orthorhombic BaNiC2 (space group Amm2, No. 38)
functional: DFT (r2SCAN)
elastic constant (C44): 87.7 GPa
elastic constant (C55): 44.8 GPa
elastic constant (C66): 41.5 GPa

cubic YTaAl4 (space group F-43m, No. 216)
functional: DFT (PBEsol)
density of states within about 0.2 eV of the Fermi level: 0.317 states/eV per atom
shear modulus (Hill average): 79.19 GPa
Young's modulus (Hill average): 193.5 GPa
elastic constant C11: 232.3 GPa
elastic constant C12: 57.54 GPa
elastic constant C44: 74.14 GPa

orthorhombic EuMgF4 (space group Cmcm, No. 63)
functional: DFT (r2SCAN)
quadrupole coupling size (Mg): 5.23 MHz
highest NQR line (Mg): 1.57 MHz

orthorhombic Mg6NiAu5 (space group Cmmm, No. 65)
functional: DFT (r2SCAN)
states at the Fermi level: 0.30 per eV per atom